Calculations on TmNiAl4 [Cmcm] with r2SCAN yield a G-modulus of 66.8 GPa, a Young's modulus E of 165 GPa, a Poisson's ratio (μ) of 0.24, a ρ of 5.57 g cm⁻³, a B of 104 GPa and a universal anisotropy of 0.40.
With r2SCAN, we obtain for Mg2RuGa3 [R-3m] a G-modulus of 62.7 GPa, a Young's modulus E of 157 GPa, a Poisson's ratio (μ) of 0.25, a ρ of 6.06 g cm⁻³, a B of 103 GPa and a universal anisotropy of 0.61.